Task: estimate the HSE06 + spin-orbit coupling result for anti-Ruddlesden–Popper Ba<sub>4</sub>As<sub>2</sub>O in I4/mmm.
Answer: undoped Seebeck coefficient (600 K) -276 μV/K and undoped Seebeck coefficient (900 K) -286 μV/K

Q: What does r2SCAN give for Al7As5Sb2 in I-4m2?
A: The hole mass (harmonic mean over directions) is 0.277 m_e.

Task: estimate the HSE06 result for Ca<sub>2</sub>RbCl<sub>5</sub> in Immm.
Answer: calculated smallest direct gap 6.213 eV

Q: What does r²SCAN+rVV10 give for PuU<sub>2</sub>Rb<sub>2</sub>Te<sub>6</sub> in C2/m?
A: The field gradient Vzz (Rb) is -2.76 ×10²¹ V/m², the field gradient's asymmetry (Rb) is 0.13, the quadrupole coupling size (Rb) is 8.92 MHz and the highest NQR line (Rb) is 4.47 MHz.

Task: estimate the r2SCAN result for SrPtSb-type PtBaAs.
Answer: lowest optical phonon at the zone centre (negative if imaginary) 69.93 cm⁻¹

Q: What does r2SCAN give for NaAl2S3I in Cm?
A: The volume is 27 Å³/atom.

Task: estimate the r²SCAN with HSE06 band edges result for a Bi-on-Ba antisite in monoclinic TaBiBa<sub>2</sub>O<sub>6</sub> (remark: further charges may be stable; The perfect crystal gains by a distortion that a defect or a carrier set off in another calculation, so it is probably unstable at 0 K, and these numbers are for the undistorted form).
Answer: transition level above valence band (+3/+1) 0.44 eV, transition level below conduction band (+3/+1) 3.09 eV, transition level above valence band (+1/-3) 2.08 eV and transition level below conduction band (+1/-3) 1.45 eV

Task: estimate the HSE06 result for a Bi vacancy in BiLuO<sub>3</sub> in Pnma (remark: further charges may be stable; From another starting structure this defect rearranged the whole cell, so a lower form exists, its energies are upper limits, and its levels may be wrong).
Answer: transition level above valence band (+1/-3) 0.80 eV and transition level below conduction band (+1/-3) 3.16 eV

Task: estimate the r2SCAN result for Co<sub>2</sub>YLaGe<sub>4</sub> in Amm2.
Answer: elastic constant (C11) 179 GPa, elastic constant (C12) 57.9 GPa, elastic constant (C13) 84.9 GPa, elastic constant (C22) 163 GPa, elastic constant (C23) 68.2 GPa and elastic constant (C33) 165 GPa

Task: estimate the r2SCAN result for Ni<sub>2</sub>ScLaGe<sub>2</sub> in P-3m1 (remark: metallic, and in good metals electrons carry most of the heat).
Answer: bulk over shear modulus 1.73, longitudinal sound speed 5.35 km/s, transverse sound speed 3.05 km/s, mean sound speed 3.39 km/s, Debye temperature 385 K and minimum lattice thermal conductivity 0.92 W/(m K)

Task: estimate the r²SCAN shifted to the HSE06 gap result for W<sub>3</sub>Eu<sub>2</sub>O<sub>12</sub> in C2/c.
Answer: onset of direct absorption at 1 per μm 3.31 eV, calculated onset above band gap 0.02 eV, onset of direct absorption at 10 per μm 3.36 eV, direct absorption at 589 nm 0.00 per μm and efficiency of an ideal solar cell 0.5 μm thick by direct absorption 2.2 %

Task: estimate the r²SCAN + spin-orbit coupling result for CuSrSbTe<sub>3</sub> in P2<sub>1</sub>/m (remark: The undoped crystal's own electrons and holes change the coefficient by 10 μV/K or more up to 10¹⁹ per cm³ at 600 K and up to 10²⁰ at 900 K, and the second set's often at heavier doping and lower temperature too. Those values, of which some even have their sign reversed, hang on the gap, and on giving electrons and holes the same relaxation time. r2SCAN usually makes a gap too narrow. HSE06 gives these bands a gap of 0.89 eV).
Answer: undoped Seebeck coefficient (best conducting, 300 K) -252 μV/K, undoped Seebeck coefficient (best conducting, 600 K) -89 μV/K, undoped Seebeck coefficient (best conducting, 900 K) -37 μV/K, undoped Seebeck coefficient (second, 300 K) -796 μV/K, undoped Seebeck coefficient (second, 600 K) -469 μV/K and undoped Seebeck coefficient (second, 900 K) -366 μV/K

Q: What does r²SCAN+U give for TaGaMnO<sub>6</sub> in P4<sub>2</sub>nm?
A: The mean spins with what they induce (Mn) is 3 μB.

Task: estimate the PBEsol + spin-orbit coupling result for Sn<sub>3</sub>PtBa in I4mm.
Answer: phonon-limited resistivity at 300 K 23 μΩ cm

Q: What does r²SCAN with HSE06 band edges give for N incorporated on the S sublattice in FeSbS in P2<sub>1</sub>/c (remark: further charges may be stable)?
A: The unpaired electrons (charge 0) is 1 and the unpaired electrons (charge -1) is 0.00.

Q: What does r2SCAN give for MgAu8Zn2 in C2/m?
A: The permittivity at 633 nm (ε1) is -15 and the permittivity at 633 nm (ε2) is 9.9.

Q: What does r²SCAN + spin-orbit coupling give for electrons as charge carriers in Th<sub>2</sub>N<sub>2</sub>S in P-3m1?
A: The Seebeck coefficient at 300 K (doping 1e+18 per cm³) is -449 μV/K, the Seebeck coefficient at 300 K (doping 1e+19 per cm³) is -256 μV/K, the Seebeck coefficient at 300 K (doping 1e+20 per cm³) is -96 μV/K and the Seebeck coefficient at 300 K (doping 1e+21 per cm³) is -44 μV/K.

Q: What does PBEsol+DMFT give for MoAg<sub>2</sub>Br<sub>6</sub> in R-3?
A: The largest lasting moment of a d shell in the paramagnet is 2.138 μB and the largest instantaneous moment of a d shell is 2.590 μB.

Q: What does r²SCAN+rVV10 with HSE06 band edges give for Bi<sub>2</sub>In<sub>4</sub>S<sub>9</sub>(001) on HgCdTe<sub>2</sub>(100) [zincblende (110)]?
A: The valence offset (film less substrate) is -1.26 eV.

Q: What does the RPA on the spins' coupling (on r²SCAN+U's orbitals) give for MoAl<sub>2</sub>F<sub>9</sub> in P-3m1 (remark: too small to rank the orders)?
A: The lead of parallel spins by the RPA is -1 meV per magnetic atom.

Q: What does r2SCAN give for ZnNiCo<sub>2</sub>N in P4/mmm?
A: The plasma frequency is 2.96 eV, the rms Fermi velocity is 3.00 ×10⁵ m/s, the resistivity times mean free path is 19.8 ×10⁻¹⁶ Ω m², the lowest plasma frequency is 2.92 eV, the highest plasma frequency is 2.98 eV and the resistivity times mean free path along best axis is 19.6 ×10⁻¹⁶ Ω m².

Q: What does r²SCAN+rVV10 give for C<sub>12</sub>H<sub>10</sub>Cl<sub>2</sub>N<sub>2</sub>O<sub>4</sub>Pd in P-1?
A: The elastic constant (C24) is 30.6 GPa, the elastic constant (C25) is -14.5 GPa, the elastic constant (C26) is -5.6 GPa, the elastic constant (C34) is 41.6 GPa, the elastic constant (C35) is -15.4 GPa and the elastic constant (C36) is -8.9 GPa.

Task: estimate the r²SCAN+rVV10 result for HfP<sub>2</sub>O<sub>6</sub>F<sub>2</sub> in P-3m1.
Answer: energy above hull 0.0 meV/atom, cohesive energy 5.98 eV/atom, density 4.26 g/cm³ and formation energy with spin-orbit coupling -3.006 eV/atom

Task: estimate the r2SCAN result for Bi<sub>3</sub>Sc<sub>4</sub>Ca<sub>2</sub>O<sub>2</sub> in I4/mmm.
Answer: colour CIELAB (L*) 62, colour CIELAB (a*) -1, colour CIELAB (b*) -7 and colour CIELAB (C*) 7